Calculated properties

According to DFT (r2SCAN), RbZn2(BO3)Br2 [R32] (temp. 300 K) has a median heat-carrier speed of 1.4 km/s.
According to DFT (r2SCAN), Ba2RuO2Se2 [C2/m] (temp. 600 K) has a median phonon group velocity (heat-carrying modes, κ_max direction) of 1.4 km/s and a median lifetime of the phonons responsible for heat conduction along the easiest heat-flow direction of 4.1 ps.
At the DFT (r2SCAN) level, Ca2ThSi8O20 [I422] (at 300 K) shows a median heat-carrier speed of 2.0 km/s.
According to r2SCAN+rVV10, PdSeO3 [P21/m] (at 300 K) has a median phonon group velocity (heat-carrying modes, κ_max direction) of 1.8 km/s and a median lifetime of the phonons responsible for heat conduction along the easiest heat-flow direction of 17 ps.